First-principles data

Calculations on CeO$_{6}$SrTi$_{2}$ [I$\bar{4}$2m] with DFT-HSE06 yield a calculated single-spin-channel band gap of 3.12 eV. Calculations on orthogersdorffite (AsNiS) with DFT-HSE06 yield a calculated single-spin-channel band gap of 2.16 eV. With DFT-HSE06, we obtain for Cm2SiI2 [P-3m1] a calculated single-spin-channel band gap of 1.07 eV. With DFT-HSE06, we obtain for F$_{12}$Rb$_{6}$Sn [R$\bar{3}$] a calculated single-spin-channel band gap of 7.59 eV.